At the PBEsol level, SrRh2 in Fd-3m, no. 227 shows a unit cell volume (Z = 8) of 443.4 Å³ and a volume per atom of 18.48 Å³.
According to HSE06+D3, ZnTe in F-43m has a conventional cell volume of 220.8 Å³ and a number of atoms in the cell of 8.
According to r2SCAN+rVV10, YGa6 in P4/nbm, no. 125 has a volume of the conventional unit cell (14 atoms) of 260.5 Å³.
According to PBEsol, In4SeS in C2/m, no. 12 has a unit cell volume of 592.3 Å³, a number of formula units Z of 4 and a volume per atom of 24.68 Å³.
According to r2SCANh, Cu24AsP7Se16S16 in Cm, no. 8 has a cell volume V (128 atoms) of 2410 Å³ and a volume per atom of 18.83 Å³.
At the GFN1-xTB (tight binding) level, Ge3Si in P2_1/m, no. 11 shows a unit cell volume of 189.5 Å³ and a number of atoms in the cell of 8.
According to PET-OMat-S (machine-learned potential), Ru3PtAl4 in R-3m, no. 166 has a volume of the unit cell (hexagonal axes, 24 atoms) of 328.0 Å³ and a volume per atom of 13.67 Å³.
According to r²SCAN, Y4ThAs5 in I4/m, no. 87 has a unit cell volume (Z = 2) of 504.6 Å³ and a volume per atom of 25.23 Å³.
According to SOGGA11, CaIrCuSi2 in I-4m2 has a unit cell volume of 172.9 Å³ and a number of formula units Z of 2.
According to r²SCAN, Y4InSe3 in I4/mmm has a unit cell volume (Z = 2) of 409.1 Å³ and a volume per atom of 25.57 Å³.
At the PBE0 level, AlBO3 in C2/c, no. 15 shows a unit cell volume of 298.0 Å³, a number of atoms in the cell of 40 and a volume per atom of 7.450 Å³.
At the r²SCAN level, MgPd5Bi in P4/mmm, no. 123 shows a cell volume (7 atoms) of 122.1 Å³.
According to r2SCAN+D3(BJ), fcc Li has a cell volume of 80.54 Å³, a number of atoms in the cell of 4 and a volume per atom of 20.13 Å³.
According to EAM (force field), Fe2CoNi in P4/mmm, no. 123 has a unit cell volume (Z = 1) of 45.46 Å³.
At the r²SCAN level, Ti2Al4C5 in R-3m shows a cell volume (hexagonal axes) of 360.7 Å³ and a number of formula units Z of 3.
At the PBE level, AlB4N5 in R3m, no. 160 shows a conventional cell volume (hexagonal axes, 30 atoms) of 205.6 Å³.
At the MACE-MPA-0 (machine-learned potential) level, MgLaAu2Zn2 in P-3m1 shows a volume of the unit cell (6 atoms) of 126.0 Å³.
At the PBEsol level, α-cristobalite-like CO2 shows a cell volume V (Z = 4) of 90.61 Å³.
At the PET-OMat-S+D3(BJ) (machine-learned potential) level, BeS in P-3m1, no. 164 shows a unit cell volume (4 atoms) of 60.37 Å³ and a volume per atom of 15.09 Å³.
According to rev-vdW-DF2, Lu2SbSe3I3 in Cm, no. 8 has a unit cell volume of 608.0 Å³ and a number of formula units Z of 2.
At the PBEsol level, BaSi2 in P4_332, no. 212 shows a unit cell volume (12 atoms) of 296.7 Å³ and a volume per atom of 24.73 Å³.
At the PBE level, Ni4SiGe3 in Pm shows a unit-cell volume of 106.8 Å³ and a number of formula units Z of 1.
At the r²SCAN level, Bi2Sc4N3 in P-3m1 shows a unit-cell volume (9 atoms) of 155.2 Å³ and a volume per atom of 17.24 Å³.
At the PET-OMat-S (machine-learned potential) level, HfMoW2Si4 in Pmmm, no. 47 shows a volume of the unit cell of 122.4 Å³ and a number of formula units Z of 1.